compound & space group & system & functional & n at 589 nm (HSE06, for ħω < direct E$_g$) & refractive-index anisotropy Δn at 589 nm from the HSE06 electronic structure (when below the direct energy gap) \\
\hline
Mg1 Se4 Zn3 & No. 121 & wavelength: 589 & HSE06 with independent particles, at 589 nm & 2.44 & 0.000 \\